Simulation summary

r2SCAN0 run on lithium beryllium phosphate in I-4, no. 82 finished: cell volume V (Z = 2) = 134.4 Å³
r2SCAN run on wurtzite aluminum monophosphide in P6_3mc, no. 186 finished: cell volume V (4 atoms) = 81.98 Å³
r2SCAN run on NaPb3PmO5 in P-1, no. 2 finished: cell volume V = 797.2 Å³, number of formula units Z = 4
HSE06 run on SrSnP2O8 in C2/m finished: cell volume V = 323.6 Å³, number of formula units Z = 2
PBEsol run on Al2Zr2Se3S3 in Pm, no. 6 finished: cell volume V = 203.9 Å³, number of formula units Z = 1
LDA run on Pb3S2Se in P-3m1, no. 164 finished: cell volume V (Z = 1) = 152.0 Å³
r2SCAN run on KAl(CO3)2 in R-3, no. 148 finished: cell volume V (hexagonal axes) = 341.4 Å³, number of atoms in the cell = 30, volume per atom = 11.38 Å³
LDA run on ZrWN in Cm, no. 8 finished: cell volume V (Z = 6) = 239.8 Å³
r2SCAN run on La3AsO3 in C2/m finished: cell volume V (28 atoms) = 591.4 Å³
PBEsol run on AgSn8Sb in C222, no. 21 finished: cell volume V = 533.4 Å³, number of atoms in the cell = 20
PBEsol run on NbCo2Ga in I4/mmm finished: cell volume V (8 atoms) = 101.8 Å³
PET-OMat-S (machine-learned potential) run on Pd2NiGe4 in R-3m, no. 166 finished: cell volume V (hexagonal axes, Z = 3) = 356.4 Å³
HSE06 run on TlMgInCl6 in P312 finished: cell volume V (9 atoms) = 270.5 Å³
SevenNet-l3i5 (machine-learned potential) run on RuCoGe2Si2 in R-3m, no. 166 finished: cell volume V (hexagonal axes, 18 atoms) = 265.9 Å³, volume per atom = 14.77 Å³
LDA run on LaInTe2 in R3m, no. 160 finished: cell volume V (hexagonal axes, 12 atoms) = 419.9 Å³
Stillinger-Weber (force field) run on Cd5Hg2Te7 in R3m, no. 160 finished: cell volume V (hexagonal axes) = 1424 Å³, number of atoms in the cell = 42, volume per atom = 33.90 Å³
PBEsol run on MgIn in Pm-3m, no. 221 finished: cell volume V = 45.39 Å³, number of formula units Z = 1
r2SCAN+rVV10 run on GeNb2O7 in Cm, no. 8 finished: cell volume V (Z = 6) = 777.0 Å³
LDA run on beta-Ge3N4 in P63/m finished: cell volume V (14 atoms) = 166.5 Å³
AM05 run on hafnium monosulfide in P6_3/mmc, no. 194 finished: cell volume V = 65.40 Å³, number of atoms in the cell = 4
PET-MAD-S 1.6 (machine-learned potential) run on Rb5AuSe3 in P-62m, no. 189 finished: cell volume V = 372.4 Å³, number of formula units Z = 1
LDA run on cadmium monoxide in Fm-3m, no. 225 finished: cell volume V (Z = 4) = 101.7 Å³
PET-OMat-S (machine-learned potential) run on Zr2PtGe in P2_1/m, no. 11 finished: cell volume V (Z = 2) = 156.5 Å³, volume per atom = 19.56 Å³
SevenNet-0 (machine-learned potential) run on TiNi4Cu in F-43m finished: cell volume V (24 atoms) = 286.2 Å³
PBEsol+D3(BJ) run on CsRb2Na3As2 in R-3m, no. 166 finished: cell volume V (hexagonal axes) = 813.5 Å³, number of formula units Z = 3
r2SCAN run on V4Mo2C5 in C2/m, no. 12 finished: cell volume V (22 atoms) = 226.2 Å³
PBE run on SiGe2N4 in Pm, no. 6 finished: cell volume V = 167.6 Å³, number of atoms in the cell = 14
r2SCAN+rVV10 run on NaThIr in Cmcm, no. 63 finished: cell volume V (Z = 4) = 334.1 Å³, volume per atom = 27.84 Å³
SevenNet-0 (machine-learned potential) run on Ta4NbFe in C2/m, no. 12 finished: cell volume V (12 atoms) = 205.4 Å³
r2SCAN run on CsLiRe2O8 in P-3m1, no. 164 finished: cell volume V (12 atoms) = 229.8 Å³
HSE06+D3 run on CH6BF4N3 in R3m, no. 160 (remark: doubtful: the pseudopotential, basis or grid may have caused an error) finished: cell volume V (hexagonal axes) = 402.8 Å³, number of formula units Z = 3
PBEsol run on MgNb6O16 in P1 finished: cell volume V = 269.3 Å³, number of formula units Z = 1